Simulation summary

r2SCAN meta-GGA gives CsYMo2O8 (P2/c) a number of electrons in occupied 5p states per Cs atom of 6.0, a normalized first moment of the occupied Cs 5p projected density of states about the VBM of -5.95 eV, a number of electrons in occupied 4d states per Y atom of 1.1, a normalized first moment of the occupied Y 4d projected density of states about the VBM of -2.91 eV, a number of electrons in occupied 4d states per Mo atom of 3.4 and a normalized first moment of the occupied Mo 4d projected density of states about the VBM of -3.74 eV.